Calculated properties

Calculations on orthorhombic ZrGeO4 (Cmmm, No. 65) with PBE yield a volume of the unit cell of 137.7 Å³, a number of atoms in the cell of 12 and a volume per atom of 11.47 Å³.
Calculations on cubic Cd3ZnSe4 (P-43m, No. 215) with r2SCAN yield a unit-cell volume of 217.3 Å³ and a number of formula units Z of 1.
Calculations on orthorhombic Ba2SrSbN (Cmcm, No. 63) with r²SCAN+rVV10 yield a conventional cell volume (Z = 4) of 623.8 Å³ and a volume per atom of 31.19 Å³.
Calculations on tetragonal LuHO (P4_2/mmc, No. 131) with r²SCAN+rVV10 yield a cell volume of 135.5 Å³, a number of formula units Z of 4 and a volume per atom of 11.29 Å³.
Calculations on Ga5N3As2 (R3m) with r2SCAN yield a volume of the conventional unit cell (hexagonal axes, Z = 3) of 465.5 Å³.
Calculations on TlIn5S6 (P21/m) with r2SCAN yield a unit cell volume of 617.0 Å³ and a number of formula units Z of 2.
Calculations on CaZnP (C2/m) with HSE12s yield a volume of the conventional unit cell (Z = 4) of 258.5 Å³ and a volume per atom of 21.54 Å³.
Calculations on In3AlP3As (P3m1) with r²SCAN+D4 yield a volume of the conventional unit cell (8 atoms) of 197.9 Å³.
Calculations on tetragonal HfAu (P4/nmm, No. 129) with SCAN yield a cell volume V of 74.96 Å³ and a number of atoms in the cell of 4.
Calculations on Mg3Pd2In (P4/mmm) with r2SCAN yield a unit cell volume of 107.7 Å³ and a number of atoms in the cell of 6.
Calculations on orthorhombic ZrBi2Sb (Cmc2_1, No. 36) with HSE06 yield a unit cell volume (16 atoms) of 424.7 Å³ and a volume per atom of 26.54 Å³.
Calculations on Cd2SSe (P3m1) with PBE+D3 yield a conventional cell volume of 106.6 Å³, a number of formula units Z of 1 and a volume per atom of 26.66 Å³.
Calculations on trigonal In4NAsSb2 (P3m1, No. 156) with r2SCAN yield a cell volume V (Z = 1) of 225.8 Å³.
Calculations on tetragonal Hf2Au (I4/mmm, No. 139) with optB88-vdW yield a volume of the unit cell of 122.2 Å³ and a number of formula units Z of 2.
With HSE06, we obtain for GeB2As4O11 (C2) a unit cell volume (Z = 2) of 568.1 Å³ and a volume per atom of 15.78 Å³.
With r²SCAN+U+rVV10, we obtain for Pd3Mo2Cl12 (P2/m) a unit cell volume (17 atoms) of 373.8 Å³.
Calculations on trigonal NbW2MoS8 (P3m1, No. 156) with GFN1-xTB (tight binding) yield a unit cell volume (Z = 1) of 204.0 Å³ and a volume per atom of 17.00 Å³.
Calculations on rock salt MgO with PBE+D4 yield a cell volume of 75.11 Å³ and a number of formula units Z of 4.
With r2SCAN, we obtain for perovskite KZnF3 (Pm-3m, No. 221) a unit cell volume (5 atoms) of 66.40 Å³.
Calculations on orthorhombic InVO4 with r2SCAN yield a unit-cell volume (Z = 4) of 325.4 Å³.
Calculations on cubic LuAl (Pm-3m, No. 221) with PET-OMAD-S (machine-learned potential) yield a unit cell volume of 42.31 Å³ and a number of atoms in the cell of 2.
With GFN1-xTB (tight binding), we obtain for W2MoS6 (P-6m2) (remark: doubtful: it relaxed to a cell whose proportions differ from the given one's by over 8%) a volume of the conventional unit cell of 158.4 Å³ and a number of formula units Z of 1.
Calculations on monoclinic BaTa2O6 (C2/m, No. 12) with r2SCAN yield a unit cell volume of 282.1 Å³ and a number of atoms in the cell of 18.
Calculations on Mg3Cu2O5 (Immm) with PBE yield a conventional cell volume of 193.6 Å³ and a number of formula units Z of 2.